Task: estimate the HSE06 with spin–orbit coupling result for Sn3As2S6 (P-3, #147).
Answer: undoped Seebeck coefficient (600 K) 214 μV/K and undoped Seebeck coefficient (900 K) 142 μV/K

Task: estimate the r²SCAN with spin–orbit coupling result for Ag2CdSiTeSe3 (Cm) (remark: The undoped crystal's own electrons and holes change the coefficient by 10 μV/K or more up to 10¹⁸ per cm³ at 600 K and up to 10¹⁹ at 900 K, and the second set's often at heavier doping and lower temperature too. Those values, of which some even have their sign reversed, hang on the gap, and on giving electrons and holes the same relaxation time. r2SCAN usually makes a gap too narrow. HSE06 gives these bands a gap of 1.20 eV).
Answer: undoped Seebeck coefficient (600 K) -385 μV/K and undoped Seebeck coefficient (900 K) -256 μV/K

Q: What does HSE06 with spin–orbit coupling give for ordered Hg0.5Zn0.5Se (Pmn2_1, #31)?
A: The undoped Seebeck coefficient (a, 600 K) is -297 μV/K, the undoped Seebeck coefficient (a, 900 K) is -229 μV/K, the undoped Seebeck coefficient (b, 600 K) is -635 μV/K, the undoped Seebeck coefficient (b, 900 K) is -439 μV/K, the undoped Seebeck coefficient (c, 600 K) is -625 μV/K and the undoped Seebeck coefficient (c, 900 K) is -416 μV/K.

Task: estimate the r²SCAN with spin–orbit coupling result for antimony(III) telluride (C2/m, #12) (remark: The undoped crystal's own electrons and holes change the coefficient by 10 μV/K or more up to 10¹⁹ per cm³ at 600 K and up to 10²⁰ at 900 K, and the second set's often at heavier doping and lower temperature too. Those values, of which some even have their sign reversed, hang on the gap, and on giving electrons and holes the same relaxation time. r2SCAN usually makes a gap too narrow. HSE06 gives these bands a gap of 0.38 eV).
Answer: undoped Seebeck coefficient (best conducting, 300 K) 36 μV/K, undoped Seebeck coefficient (best conducting, 600 K) -13 μV/K, undoped Seebeck coefficient (best conducting, 900 K) -28 μV/K, undoped Seebeck coefficient (second, 300 K) 102 μV/K, undoped Seebeck coefficient (second, 600 K) -30 μV/K and undoped Seebeck coefficient (second, 900 K) -90 μV/K

Q: What does r²SCAN with spin–orbit coupling give for silver(I) fluoride (P6_3/mmc, #194) (remark: The undoped crystal's own electrons and holes change the coefficient by 10 μV/K or more up to 10¹⁹ per cm³ at 300 K, up to 10²⁰ at 600 K and up to 10²¹ at 900 K, and the second set's often at heavier doping and lower temperature too. Those values, of which some even have their sign reversed, hang on the gap, and on giving electrons and holes the same relaxation time. r2SCAN usually makes a gap too narrow. HSE06 gives these bands a gap of 1.43 eV)?
A: The undoped Seebeck coefficient (a, 300 K) is -238 μV/K, the undoped Seebeck coefficient (a, 600 K) is -150 μV/K, the undoped Seebeck coefficient (a, 900 K) is -125 μV/K, the undoped Seebeck coefficient (c, 300 K) is -33 μV/K, the undoped Seebeck coefficient (c, 600 K) is -21 μV/K and the undoped Seebeck coefficient (c, 900 K) is -27 μV/K.

Q: What does r²SCAN with spin–orbit coupling give for tin disulfide (R-3m, #166)?
A: The undoped Seebeck coefficient (900 K) is -587 μV/K.

Task: estimate the r²SCAN with spin–orbit coupling result for Hf2FePdSb2 (I-42d, #122) (remark: The undoped crystal's own electrons and holes change the coefficient by 10 μV/K or more up to 10¹⁹ per cm³ at 900 K, and the second set's often at heavier doping and lower temperature too. Those values hang on the gap, and on giving electrons and holes the same relaxation time. HSE06 gives these bands a gap of 1.20 eV).
Answer: undoped Seebeck coefficient (600 K) -180 μV/K and undoped Seebeck coefficient (900 K) -147 μV/K

Task: estimate the r²SCAN with spin–orbit coupling result for TlBiS2 (R-3m) (remark: The undoped crystal's own electrons and holes change the coefficient by 10 μV/K or more up to 10¹⁸ per cm³ at 300 K, up to 10¹⁹ at 600 K and up to 10¹⁹ at 900 K, and the second set's often at heavier doping and lower temperature too. Those values, of which some even have their sign reversed, hang on the gap, and on giving electrons and holes the same relaxation time. r2SCAN usually makes a gap too narrow. HSE06 gives these bands a gap of 0.27 eV).
Answer: undoped Seebeck coefficient (a, 300 K) -37 μV/K, undoped Seebeck coefficient (a, 600 K) -43 μV/K, undoped Seebeck coefficient (a, 900 K) -44 μV/K, undoped Seebeck coefficient (c, 300 K) 0 μV/K, undoped Seebeck coefficient (c, 600 K) -22 μV/K and undoped Seebeck coefficient (c, 900 K) -25 μV/K

Task: estimate the r²SCAN with spin–orbit coupling result for thorium tritelluride (P2_1/m, #11) (remark: The undoped crystal's own electrons and holes change the coefficient by 10 μV/K or more up to 10¹⁹ per cm³ at 600 K and up to 10²⁰ at 900 K, and the second set's often at heavier doping and lower temperature too. Those values, of which some even have their sign reversed, hang on the gap, and on giving electrons and holes the same relaxation time. r2SCAN usually makes a gap too narrow).
Answer: undoped Seebeck coefficient (300 K) -451 μV/K, undoped Seebeck coefficient (600 K) -378 μV/K and undoped Seebeck coefficient (900 K) -324 μV/K

Task: estimate the r²SCAN with spin–orbit coupling result for Ag2HgGeTe3S (Cm, #8) (remark: The undoped crystal's own electrons and holes change the coefficient by 10 μV/K or more up to 10¹⁹ per cm³ at 600 K and up to 10²⁰ at 900 K, and the second set's often at heavier doping and lower temperature too. Those values, of which some even have their sign reversed, hang on the gap, and on giving electrons and holes the same relaxation time. r2SCAN usually makes a gap too narrow. HSE06 gives these bands a gap of 0.62 eV).
Answer: undoped Seebeck coefficient (third, 300 K) -374 μV/K, undoped Seebeck coefficient (third, 600 K) -215 μV/K and undoped Seebeck coefficient (third, 900 K) -67 μV/K

Q: What does r²SCAN with spin–orbit coupling give for ordered Sr0.75Ca0.25Te (Cmmm, #65)?
A: The undoped Seebeck coefficient (a, 900 K) is -287 μV/K, the undoped Seebeck coefficient (b, 900 K) is -294 μV/K and the undoped Seebeck coefficient (c, 900 K) is -288 μV/K.